1. NbZnAlSi (P4/nmm, tetragonal): r2SCAN unit-cell volume 120.1 Å³, number of atoms in the cell 8, volume per atom 15.01 Å³
2. V4S3Br2 (P-3m1): r2SCAN+rVV10 unit cell volume (Z = 1) 169.6 Å³